Simulation summary

formula  space group  case  method  result  experiment
NbTi$_{2}$SiGe$_{5}$  C2  pressure: 8 GPa  AM05  density of electronic states g(E) within roughly 0.2 eV on either side of the Fermi level 0.317 states/eV per atom  -
Fe$_{4}$YMg  F$\bar{4}$3m  -  HSE  density of electronic states g(E) within roughly 0.2 eV on either side of the Fermi level 0.406 states/eV per atom; degree of spin polarisation around E$_{F}$ 8.68 %; G$_{Hill}$ 49.28 GPa; Young's modulus E in the Hill approximation 122.9 GPa; second-order elastic constant C$_{11}$ 132.4 GPa; second-order elastic constant C$_{12}$ 55.39 GPa  -
PtTe2  P-3m1  -  LDA (VWN)  density of electronic states g(E) within roughly 0.2 eV on either side of the Fermi level 0.421 states/eV per atom; Fermi-surface average of v$_{F}$ 5.135 10⁵ m/s  -
Co$_{2}$MnGe  Fm$\bar{3}$m  -  OFR2  density of electronic states g(E) within roughly 0.2 eV on either side of the Fermi level 0.317 states/eV per atom; Fermi-surface average of v$_{F}$ 5.133 10⁵ m/s; degree of spin polarisation around E$_{F}$ 97.56 %; maximum spin magnetic moment on a single atom 3.077 Bohr magnetons  ordered moment = 3.61 μB (for Mn, spin moment, neutron scattering)